DFT results

## MgCu2-type BaRh2
r²SCAN results
states at the Fermi level: 0.81 per eV per atom

## tetragonal Zr6PdZn (I4/mmm)
r²SCAN results
states at the Fermi level: 0.59 per eV per atom

## RhIn5 (Pmma)
r²SCAN results
states at the Fermi level: 0.34 per eV per atom

## monoclinic Sr8P5 (C2/m)
r2SCAN+rVV10 results
states at the Fermi level: 0.15 per eV per atom

## cubic LiAg2Al (Fm-3m)
r²SCAN results
states at the Fermi level: 0.26 per eV per atom

## monoclinic Bi4Sb3Te (Pm)
r2SCAN+rVV10 results
states at the Fermi level: 0.51 per eV per atom

## Nb5Rh4Ir (P4/mmm)
r²SCAN results
states at the Fermi level: 0.80 per eV per atom

## cubic HfNiPdZn (F-43m)
r²SCAN results
states at the Fermi level: 0.54 per eV per atom

## cubic SrNiP (P213)
r²SCAN results
states at the Fermi level: 0.31 per eV per atom

## Ca3ScAl8 (R3m)
r²SCAN results
states at the Fermi level: 0.43 per eV per atom

## orthorhombic ScMg2Zn (Cmcm)
r²SCAN results
states at the Fermi level: 0.56 per eV per atom

## Sr2Pd3As3 (Immm)
r²SCAN results
states at the Fermi level: 0.30 per eV per atom